Computed values

Compound & Space group & Functional & Result \\
\hline
CuPt-ordered In$_{2}$AsSb & R3m & DFT-r2SCAN & volume of the unit cell (hexagonal axes, 12 atoms) 382.0 Å³; volume per atom 31.83 Å³ \\
cubic MgAg$_{2}$I$_{4}$ & Fd$\bar{3}$m & DFT-PBE & conventional cell volume 1948 Å³; number of atoms in the cell 56 \\
monoclinic Ag$_{3}$Au$_{2}$Pd$_{4}$ & C2/m & EAM (force field) & unit cell volume 284.9 Å³; number of atoms in the cell 18 \\
orthorhombic TaNiO$_{4}$ & Cmmm & DFT-r2SCAN & unit-cell volume (12 atoms) 128.0 Å³ \\